{"formula": "Co2Si-type distrontium germanide(101)", "case": "top layer SrGe, then Sr", "xc": "DFT (r2SCAN)", "vertical relaxation of surface strontium (negative towards the centre of the slab) [Å]": 0.25, "vertical relaxation of surface germanium (negative towards the centre of the slab) [Å]": -0.30}